Simulation summary

monoclinic sodium tin oxide Na4SnO3 (space group Cc), electrons; r2SCAN with spin–orbit coupling; maximum power factor per unit relaxation time (PF/τ) at room temperature 7.2 ×10¹⁰ W/(m K² s); maximum power factor per unit relaxation time (PF/τ) at 600 K 15 ×10¹⁰ W/(m K² s); maximum power factor per unit relaxation time (PF/τ) at 900 K 23 ×10¹⁰ W/(m K² s)
tetragonal strontium rhodium tantalum oxide Sr2RhTaO6 (space group I4/m), holes; HSE06 with spin–orbit coupling; maximum power factor per unit relaxation time (PF/τ) at room temperature 22 ×10¹⁰ W/(m K² s); maximum power factor per unit relaxation time (PF/τ) at 600 K 46 ×10¹⁰ W/(m K² s); maximum power factor per unit relaxation time (PF/τ) at 900 K 62 ×10¹⁰ W/(m K² s)
monoclinic Mg2Si2AsP3 (space group C2), electrons; HSE06 with spin–orbit coupling; (S²σ/τ)_max at room temperature subject to abs(S) ≥ 100 μV/K 2.4 ×10¹⁰ W/(m K² s); (S²σ/τ)_max at T = 600 K subject to abs(S) ≥ 100 μV/K 9.1 ×10¹⁰ W/(m K² s); (S²σ/τ)_max at T = 900 K subject to abs(S) ≥ 100 μV/K 35 ×10¹⁰ W/(m K² s)